crystal	space group	theory	unit cell volume [Å³]	number of formula units Z
trigonal NiIr₂Si₂	#164	OFR2	66.97	1